Y7Ni16 (space group I-42m) by DFT-r2SCAN -> electrons per atom (filled shells, Y 4d) 2.3, band centre from the Fermi level (filled shells, Y 4d) -2.56 eV, electrons per atom (filled shells, Ni 3d) 8.9, band centre from the Fermi level (filled shells, Ni 3d) -1.85 eV
KIr(PO4)2 (space group C2/m, #12) by DFT-r2SCAN -> electrons per atom (filled shells, O 2p) 4.9, band centre from the valence band top (filled shells, O 2p) -3.64 eV
C14H13AgF6N5P (space group P-1, #2) by r2SCAN+rVV10 -> electrons per atom (filled shells, Ag 4d) 9.8, band centre from the valence band top (filled shells, Ag 4d) -1.97 eV, electrons per atom (filled shells, C 2p) 2.7, band centre from the valence band top (filled shells, C 2p) -5.43 eV, electrons per atom (filled shells, P 3p) 0.8, band centre from the valence band top (filled shells, P 3p) -8.27 eV
Rb3CaMn2F9 (space group P-3m1, #164) by r2SCAN+U -> electrons per atom (filled shells, Rb 4p) 6.0, band centre from the valence band top (filled shells, Rb 4p) -9.64 eV, electrons per atom (filled shells, Mn 3d) 5.1, band centre from the valence band top (filled shells, Mn 3d) -1.53 eV, electrons per atom (filled shells, F 2p) 5.8, band centre from the valence band top (filled shells, F 2p) -3.83 eV
Ir3Ga2S2 (space group R-3m, #166) by DFT-r2SCAN -> electrons per atom (filled shells, S 3p) 4.3, band centre from the Fermi level (filled shells, S 3p) -4.94 eV
Mn3Zn (space group P4/mmm, #123) by DFT-r2SCAN -> electrons per atom (filled shells, Mn 3d) 5.6, band centre from the Fermi level (filled shells, Mn 3d) -3.47 eV, electrons per atom (filled shells, Zn 3d) 9.9, band centre from the Fermi level (filled shells, Zn 3d) -7.58 eV
cubic perovskite CsHgF3 (space group Pm-3m) by DFT-r2SCAN -> electrons per atom (filled shells, Cs 5p) 6.0, band centre from the valence band top (filled shells, Cs 5p) -6.20 eV, electrons per atom (filled shells, Hg 5d) 9.9, band centre from the valence band top (filled shells, Hg 5d) -4.44 eV, electrons per atom (filled shells, F 2p) 5.8, band centre from the valence band top (filled shells, F 2p) -2.71 eV
CClF3 (space group Cmc21) by r2SCAN+rVV10 -> electrons per atom (filled shells, C 2p) 1.2, band centre from the valence band top (filled shells, C 2p) -7.22 eV, electrons per atom (filled shells, Cl 3p) 5.1, band centre from the valence band top (filled shells, Cl 3p) -0.82 eV, electrons per atom (filled shells, F 2p) 5.3, band centre from the valence band top (filled shells, F 2p) -4.30 eV
MnSc2CrO6 (space group P21/c, #14) by r2SCAN+U -> electrons per atom (filled shells, O 2p) 5.0, band centre from the valence band top (filled shells, O 2p) -3.47 eV
Bi2(SO4)(TeO3)2 (space group C2/c, #15) by DFT-r2SCAN -> electrons per atom (filled shells, Bi 6s) 1.8, band centre from the valence band top (filled shells, Bi 6s) -7.77 eV, electrons per atom (filled shells, Bi 6p) 1.2, band centre from the valence band top (filled shells, Bi 6p) -3.66 eV, electrons per atom (filled shells, Te 5s) 1.4, band centre from the valence band top (filled shells, Te 5s) -7.74 eV
Rb3Cr2Br9 (space group P63/mmc, #194) by r2SCAN+U+rVV10 -> electrons per atom (filled shells, Rb 4p) 6.0, band centre from the valence band top (filled shells, Rb 4p) -9.42 eV, electrons per atom (filled shells, Cr 3d) 4.6, band centre from the valence band top (filled shells, Cr 3d) -2.19 eV, electrons per atom (filled shells, Br 4p) 5.5, band centre from the valence band top (filled shells, Br 4p) -1.70 eV
Yb2O2(CO3) (space group Cmcm) by DFT-r2SCAN -> electrons per atom (filled shells, O 2p) 4.8, band centre from the valence band top (filled shells, O 2p) -3.14 eV
Sr2MgAl (space group P4/mmm, #123) by DFT-r2SCAN -> electrons per atom (filled shells, Al 3p) 2.9, band centre from the Fermi level (filled shells, Al 3p) -1.04 eV
GaSb3(PO4)6 (space group R3) by DFT-r2SCAN -> electrons per atom (filled shells, Sb 5p) 1.1, band centre from the valence band top (filled shells, Sb 5p) -6.89 eV, electrons per atom (filled shells, P 3p) 1.1, band centre from the valence band top (filled shells, P 3p) -5.30 eV, electrons per atom (filled shells, O 2p) 5.0, band centre from the valence band top (filled shells, O 2p) -2.92 eV
C9H8Br2O (space group P21/c, #14) by r2SCAN+rVV10 -> electrons per atom (filled shells, Br 4p) 5.1, band centre from the valence band top (filled shells, Br 4p) -2.00 eV
PbYGaCl6 (space group P42nm, #102) by r2SCAN+rVV10 -> electrons per atom (filled shells, Pb 6s) 2.0, band centre from the valence band top (filled shells, Pb 6s) -6.65 eV, electrons per atom (filled shells, Pb 6p) 1.2, electrons per atom (filled shells, Y 4d) 1.6, electrons per atom (filled shells, Ga 4s) 2.0, band centre from the valence band top (filled shells, Ga 4s) -2.38 eV